Calculated properties

rock-salt EuSe (space group Fm$\bar{3}$m, No. 225)
functional: r²SCAN0
elastic stiffness coefficient c$_{33}$: 112 GPa
elastic stiffness coefficient c$_{44}$: 24.0 GPa
elastic stiffness coefficient c$_{66}$: 24.0 GPa
experiment: C44 = 22.8 GPa (cubic, 77 K)

sursassite (Mn$_2$Al$_3$Si$_3$O$_{11}$(OH)$_3$)
functional: BEEF-vdW
elastic stiffness coefficient c$_{33}$: 249 GPa
elastic stiffness coefficient c$_{44}$: 54.0 GPa
elastic stiffness coefficient c$_{66}$: 83.8 GPa